Calculated properties

At the r2SCAN+rVV10 level, silver indium gallium selenide (Ag2InGaSe4) in I-4, no. 82 shows a magnitude of e²qQ/h at the Ga site of 1.14 MHz, a position of the highest-frequency peak in the gallium NQR spectrum of 0.572 MHz, a selenium electric field gradient (Vzz) of -17.1 ×10²¹ V/m² and an asymmetry parameter η of the Se EFG tensor of 0.78.

According to r²SCAN, double perovskite Ca2InTaO6 has a magnitude of e²qQ/h at the In site of 38.0 MHz, a position of the highest-frequency peak in the indium NQR spectrum of 5.83 MHz, a tantalum electric field gradient (Vzz) of 4.35 ×10²¹ V/m², an asymmetry parameter η of the Ta EFG tensor of 0.94, a magnitude of e²qQ/h at the Ta site of 333 MHz and a position of the highest-frequency peak in the tantalum NQR spectrum of 64.7 MHz.

At the r²SCAN level, KH2PO2 in C2/c shows a magnitude of e²qQ/h at the H site of 0.111 MHz, a position of the highest-frequency peak in the hydrogen NQR spectrum of 0.085 MHz, a phosphorus electric field gradient (Vzz) of -1.43 ×10²¹ V/m², an asymmetry parameter η of the P EFG tensor of 0.11, an oxygen electric field gradient (Vzz) of 7.26 ×10²¹ V/m² and an asymmetry parameter η of the O EFG tensor of 0.20.

At the r²SCAN level, La2Co2Zn3 intermetallic in C2/m, no. 12 shows a magnitude of e²qQ/h at the Co site of 22.4 MHz and a position of the highest-frequency peak in the cobalt NQR spectrum of 4.74 MHz.

At the r2SCAN+rVV10 level, PtC10N2H8Br2Cl2 in P-1, no. 2 shows a magnitude of e²qQ/h at the Br site of 581 MHz, a position of the highest-frequency peak in the bromine NQR spectrum of 291 MHz, a chlorine electric field gradient (Vzz) of 20.5 ×10²¹ V/m², an asymmetry parameter η of the Cl EFG tensor of 0.01, a magnitude of e²qQ/h at the Cl site of 40.6 MHz and a position of the highest-frequency peak in the chlorine NQR spectrum of 20.3 MHz.

According to r²SCAN, EuPdGa3 intermetallic in Cmcm, no. 63 has a magnitude of e²qQ/h at the Pd site of 66.7 MHz and a position of the highest-frequency peak in the palladium NQR spectrum of 19.3 MHz.

According to r2SCAN+rVV10, Cs2SnSb2S6 in P-3, no. 147 has a magnitude of e²qQ/h at the S site of 21.3 MHz and a position of the highest-frequency peak in the sulfur NQR spectrum of 11.8 MHz.

According to r2SCAN+rVV10, SnSeS in P63mc has a magnitude of e²qQ/h at the S site of 9.97 MHz and a position of the highest-frequency peak in the sulfur NQR spectrum of 4.98 MHz.

At the r²SCAN level, Zr2Pd3Au3 intermetallic in R32, no. 155 shows a magnitude of e²qQ/h at the Pd site of 108 MHz and a position of the highest-frequency peak in the palladium NQR spectrum of 32.3 MHz.

At the r²SCAN level, MgZr2In2 in P4/mbm shows a magnitude of e²qQ/h at the Zr site of 26.7 MHz, a position of the highest-frequency peak in the zirconium NQR spectrum of 7.66 MHz, an indium electric field gradient (Vzz) of -4.69 ×10²¹ V/m², an asymmetry parameter η of the In EFG tensor of 0.42, a magnitude of e²qQ/h at the In site of 87.6 MHz and a position of the highest-frequency peak in the indium NQR spectrum of 14.4 MHz.

According to r²SCAN, zirconium monogermanide in Cmcm, no. 63 has a magnitude of e²qQ/h at the Ge site of 32.4 MHz and a position of the highest-frequency peak in the germanium NQR spectrum of 5.33 MHz.

According to r²SCAN, Pt3GeBi2 in Cmcm, no. 63 has a magnitude of e²qQ/h at the Bi site of 95.6 MHz and a position of the highest-frequency peak in the bismuth NQR spectrum of 15.0 MHz.

At the r²SCAN level, titanium niobium phosphide (TiNbP) in Pnma, no. 62 shows a magnitude of e²qQ/h at the Nb site of 15.3 MHz, a position of the highest-frequency peak in the niobium NQR spectrum of 2.53 MHz, a phosphorus electric field gradient (Vzz) of 2.78 ×10²¹ V/m² and an asymmetry parameter η of the P EFG tensor of 0.25.

According to r²SCAN, La8CoGa3 intermetallic in P6_3mc, no. 186 has a magnitude of e²qQ/h at the Ga site of 7.62 MHz and a position of the highest-frequency peak in the gallium NQR spectrum of 3.97 MHz.

At the r²SCAN level, NbMn2Al5 in I4/mmm shows a magnitude of e²qQ/h at the Mn site of 32.9 MHz and a position of the highest-frequency peak in the manganese NQR spectrum of 9.87 MHz.

At the r²SCAN level, lutetium ruthenium silicide (LuRu2Si2) in I4/mmm, no. 139 shows a magnitude of e²qQ/h at the Ru site of 70.0 MHz, a position of the highest-frequency peak in the ruthenium NQR spectrum of 21.0 MHz, a silicon electric field gradient (Vzz) of 1.73 ×10²¹ V/m² and an asymmetry parameter η of the Si EFG tensor of 0.00.

At the r2SCAN+rVV10 level, InTiS2 in P3m1 shows a magnitude of e²qQ/h at the Ti site of 12.6 MHz and a position of the highest-frequency peak in the titanium NQR spectrum of 2.69 MHz.

At the r2SCAN+rVV10 level, sodium thallium magnesium bromide (NaTl2MgBr5) in Cmc2_1, no. 36 shows a magnitude of e²qQ/h at the Mg site of 1.94 MHz and a position of the highest-frequency peak in the magnesium NQR spectrum of 0.540 MHz.

At the r2SCAN+rVV10 level, C10H8Cl2N2OSV in P-1 shows a magnitude of e²qQ/h at the O site of 1.55 MHz, a position of the highest-frequency peak in the oxygen NQR spectrum of 0.454 MHz, a sulfur electric field gradient (Vzz) of -25.9 ×10²¹ V/m², an asymmetry parameter η of the S EFG tensor of 0.66, a magnitude of e²qQ/h at the S site of 43.4 MHz and a position of the highest-frequency peak in the sulfur NQR spectrum of 23.2 MHz.

At the r2SCAN+rVV10 level, ZnBeTe2 in I-42d shows a magnitude of e²qQ/h at the Be site of 0.029 MHz, a position of the highest-frequency peak in the beryllium NQR spectrum of 0.015 MHz, a tellurium electric field gradient (Vzz) of -1.52 ×10²¹ V/m² and an asymmetry parameter η of the Te EFG tensor of 0.15.

According to r²SCAN, Zr2CuAl8 in P4/mmm has a magnitude of e²qQ/h at the Cu site of 14.8 MHz and a position of the highest-frequency peak in the copper NQR spectrum of 7.39 MHz.

According to r²SCAN, Cu2CoGeSe4 in I-4, no. 82 has a magnitude of e²qQ/h at the Ge site of 0.973 MHz, a position of the highest-frequency peak in the germanium NQR spectrum of 0.162 MHz, a selenium electric field gradient (Vzz) of 28.1 ×10²¹ V/m² and an asymmetry parameter η of the Se EFG tensor of 0.06.

According to r²SCAN, barium strontium platinum boride (BaSrPt8B2) in P6/mmm, no. 191 has a magnitude of e²qQ/h at the Sr site of 72.4 MHz, a position of the highest-frequency peak in the strontium NQR spectrum of 12.1 MHz and an asymmetry parameter η of the B EFG tensor of 0.00.

According to r²SCAN, Ca3Pt4Ga4 intermetallic in I-43m, no. 217 has a magnitude of e²qQ/h at the Ga site of 47.4 MHz and a position of the highest-frequency peak in the gallium NQR spectrum of 23.7 MHz.